Task: estimate the HSE06 with spin-orbit coupling result for HfSe5 in Pmmn.
Answer: HSE06+SOC band gap 0.14 eV and topological bandgap E<sub>g</sub>,topo (HSE06) 0.14 eV

Q: What does HSE06 with spin-orbit coupling give for Bi<sub>2</sub>Pb<sub>2</sub>Te<sub>2</sub>Se<sub>3</sub> in P-3m1?
A: The HSE06+SOC band gap is 0.07 eV and the signed inversion gap at the HSE06 level (positive if normal, negative if inverted) is -0.07 eV.